Computed values

formula  symmetry  system  functional  remark  result
ferroelectric LiNbO3  -  Cl_O  hybrid DFT (HSE06)  further charges may be stable  ε(+/0) − E_v 4.30 eV; E_c − ε(+/0) 0.82 eV
Pu2SeS2  Immm, #71  -  r²SCAN+rVV10  -  V/N 30 Å3/atom
Mg-Hf-Pd compound MgHfPd2  Fm-3m, #225  -  AM05  -  V/N 17 Å3/atom
MnFe  P-6m2  Al substituting for Fe, 1 in 18  hybrid DFT (HSE06)  -  substitution energy -2.1 eV
ordered AgAl0.5Ga0.5SeTe  C2, #5  -  hybrid DFT (HSE06)  -  theoretical density 5.407 g/cm^3; average nearest-neighbor distance 2.545 angstrom; a-axis length 8.797 angstrom; cell parameter along the b axis 11.52 angstrom; c lattice constant 6.127 angstrom; lattice angle β of the conventional cell 134.1 degrees
Cu2ZnSnS2Se2  Fmm2  -  PET-MAD-S 1.6 (machine-learned potential)  -  formation energy from the elements -0.5 eV atom⁻¹
bismuth gallium sulfide Bi3GaS6  Cmc2_1, #36  evaluated at temperature T = 300 K  r²SCAN+rVV10  -  median heat-carrier MFP 9.4 nm; v_median of heat-carrying phonons 1.5 km/s; thermal-conductivity-weighted median phonon lifetime 6.1 ps
Na2CdGeS4  I-4, #82  -  hybrid DFT (HSE06)  -  calculated direct band gap 3.464 eV; arithmetic mean of the Voigt and Reuss shear moduli 11.26 GPa; polycrystalline Young's modulus (Hill) 30.45 GPa; elastic stiffness constant C11 58.26 GPa; elastic stiffness constant C12 26.50 GPa; elastic stiffness constant C13 31.49 GPa
strontium iridium zinc germanide Sr2Ir3ZnGe4  P-4m2, #115  -  DFT (r2SCAN)  -  DOS at the Fermi level (SOC included) 0.56 per eV per atom
yttrium chromium antimonide YCrSb3  Pbcm, #57  -  DFT (r2SCAN)  -  average Bader charge of Y 1.68 e; average Bader charge of Cr 0.66 e; average Bader charge of Sb -0.78 e
ScTlPo2  R-3m, #166  -  r²SCAN+rVV10  -  N(E_F) 0.016 per eV per atom
AlBP2  R3m  +3.6% shear strain between [1-100] and [0001]  CHGNet 0.3.0 (machine-learned potential)  -  elastic strain energy 1.703 meV/atom; shear stress component 0.993 GPa